Computed values

* La2Te4O11 [C2/c]: DFT-r2SCAN avg. Bader charge (La) 2.28 e, avg. Bader charge (Te) 2.34 e, avg. Bader charge (O) -1.26 e
* SrSbS2F [P-1]: r2SCAN+rVV10 in-plane electron effective mass 0.27 m0, electron DOS mass m$_{de}$ 1.0 m0, effective density of states in the conduction band at 300 K 2.7e+19 cm^-3, energy distance from the lowest conduction band to the next 0.39 eV, m$_h$ 3.1 m0, hole effective mass parallel to the layers 2.2 m0
* Nb2 O6 Ra1 [P2$_1$/c, monoclinic]: DFT-r2SCAN lattice vibrational free energy at 50 K 64 meV/atom, lattice vibrational free energy at 100 K 61 meV/atom, lattice vibrational free energy at 200 K 50 meV/atom, lattice vibrational free energy at 298 K 31 meV/atom, lattice vibrational free energy at 600 K -63 meV/atom, lattice vibrational free energy at 1000 K -244 meV/atom
* Ca1 O8 Sr1 W2 [I$\bar{4}$, tetragonal]: DFT-r2SCAN low-frequency dielectric constant 10